{"formula": "monoclinic silver copper selenide (AgCuSe2)", "sg": "P21/c, No. 14", "xc": "PBEsol+DMFT", "largest lasting moment of a d shell in the paramagnet [μB]": 0.006, "largest instantaneous moment of a d shell [μB]": 0.299, "mass enhancement of the quasiparticles": 1.000}
{"formula": "tetragonal MoAuAl intermetallic", "sg": "I4mm, No. 107", "xc": "PBEsol+DMFT", "largest lasting moment of a d shell in the paramagnet [μB]": 0.129, "largest instantaneous moment of a d shell [μB]": 1.764, "mass enhancement of the quasiparticles": 1.116}